First-principles data

At the r²SCAN level, SrCuF4 (I41/a) shows an electron density of states mass of 22 m_e, an effective density of conduction states at 300 K of 2.7e+21 per cm³, a distance to the next conduction band of its spin of 3.03 eV, a hole mass of 42 m_e, a hole density of states mass of 42 m_e and an effective density of valence states at 300 K of 6.9e+21 per cm³. At the r²SCAN level, triclinic Ag2CuO4P (P1) (remark: signs depend on the cell's orientation) shows a Pockels coefficient (r32) of -1.81 pm/V, a Pockels coefficient (r21) of 1.53 pm/V, a Pockels coefficient (r33) of 1.27 pm/V, a Pockels coefficient (r12) of -0.96 pm/V, a Pockels coefficient (r63) of 0.68 pm/V and a Pockels coefficient (r13) of 0.64 pm/V. At the PBEsol+DMFT level, hexagonal FeSbV (P63/mmc) (under uniaxial strain of +3% in the [1-100] direction) shows a largest lasting moment of a d shell in the paramagnet of 0.650 μB, a largest instantaneous moment of a d shell of 2.022 μB and a mass enhancement of the quasiparticles of 1.700. At the r²SCAN level, monoclinic FeP4Ru (P2/m) shows a mean phonon frequency (Fe) of 292 cm-1, a mean phonon frequency (Ru) of 232 cm-1 and a mean phonon frequency (P) of 349 cm-1. According to HSE, rhombohedral AuPSr2 (R3m) has a shear modulus (Hill average) of 15.59 GPa, a Young's modulus (Hill average) of 39.85 GPa, an elastic constant C11 of 57.78 GPa, an elastic constant C12 of 21.86 GPa, an elastic constant C13 of 16.54 GPa and an elastic constant C33 of 46.91 GPa. According to r²SCAN, tetragonal Pt4Si3TaY2 (P-4m2) has a colour CIELAB (L*) of 70, a colour CIELAB (a*) of 0.00, a colour CIELAB (b*) of -2 and a colour CIELAB (C*) of 2. According to HSE, monoclinic Au2CsF7 (C2/c) has a computed least direct gap of 4.05 eV, a computed band gap with spin-orbit coupling of 3.91 eV and a computed least direct gap with spin-orbit coupling of 3.94 eV. According to r²SCAN+rVV10, tetragonal Cl12Cs4SbTl (I41/amd) has a field gradient Vzz (Cs) of -3.22 ×10²¹ V/m², a field gradient's asymmetry (Cs) of 0.16, a quadrupole coupling size (Cs) of 0.267 MHz, a highest NQR line (Cs) of 0.057 MHz, a field gradient Vzz (Tl) of -1.49 ×10²¹ V/m² and a field gradient's asymmetry (Tl) of 0.00.